| Formula | Symmetry | Method | Result |
|---|---|---|---|
| C18H13Br3N2O | P-1 | r²SCAN+rVV10 | mean net atomic charge of C from Bader analysis 0.16 e; mean net atomic charge of H from Bader analysis 0.09 e; mean net atomic charge of O from Bader analysis -1.22 e; mean net atomic charge of N from Bader analysis -1.21 e; mean net atomic charge of Br from Bader analysis -0.13 e |
| Hg3MnBr8 | R-3m | r²SCAN+U+rVV10 | E_hull 20 meV atom⁻¹; calculated density 6.20 g cm⁻³; formation energy with SOC -0.693 eV atom⁻¹ |
| V5O12 | P21/c | r²SCAN+U | bulk modulus B 48 GPa |
| Ca2SnS4 | Pnma | r²SCAN+rVV10 | second-order elastic constant C11 56.4 GPa; second-order elastic constant C12 32.9 GPa; second-order elastic constant C13 31.7 GPa; second-order elastic constant C22 63.1 GPa; second-order elastic constant C23 32.9 GPa; second-order elastic constant C33 92.4 GPa |